Computed values

Calculations on aluminum selenide (I4$_1$md, no. 109) with r²SCAN+SOC yield a cell volume V (20 atoms) of 557.2 Å³.

Calculations on WGeSi$_2$O$_8$ (Pm, no. 6) with CHGNet 0.3.0 (machine-learned potential) yield a conventional cell volume (Z = 1) of 113.0 Å³.

Calculations on Hf$_5$Ga$_4$ (P6$_3$/mcm, no. 193) with r²SCAN yield a unit-cell volume of 336.2 Å³ and a number of atoms in the cell of 18.

With r²SCAN, we obtain for CaPdAg$_4$ (F$\bar{4}$3m, no. 216) a unit-cell volume of 460.9 Å³ and a number of formula units Z of 4.

Calculations on Rh$_3$Cu$_5$ (R$\bar{3}$m, no. 166) with r²SCAN yield a volume of the conventional unit cell (hexagonal axes, Z = 3) of 301.2 Å³ and a volume per atom of 12.55 Å³.

With PET-OMat-S (machine-learned potential), we obtain for InGaAlP3 (Pmm2) a volume of the unit cell of 271.0 Å³ and a number of formula units Z of 2.

Calculations on Mg$_2$SnS$_3$O (Cm, no. 8) with r²SCAN+D3(BJ) yield a cell volume V (14 atoms) of 294.0 Å³ and a volume per atom of 21.00 Å³.

With MACE-MPA-0 (machine-learned potential), we obtain for Sr$_2$RuNbO$_6$ (P4/mmm, no. 123) a volume of the unit cell of 131.8 Å³, a number of formula units Z of 1 and a volume per atom of 13.19 Å³.

Calculations on ScGaO3 (R3c) with GGA-PBEsol yield a unit cell volume (hexagonal axes, Z = 6) of 318.6 Å³ and a volume per atom of 10.62 Å³.

With SevenNet-l3i5 (machine-learned potential), we obtain for CaCu$_3$B$_2$ (P6/mmm, no. 191) a unit cell volume of 71.42 Å³ and a number of formula units Z of 1.

Calculations on NbWMoSe6 (Cm) with GFN1-xTB (tight binding) yield a unit-cell volume (Z = 2) of 330.9 Å³.

With SevenNet-0 (machine-learned potential), we obtain for iridium (Cmcm, no. 63) a unit cell volume (4 atoms) of 58.32 Å³ and a volume per atom of 14.58 Å³.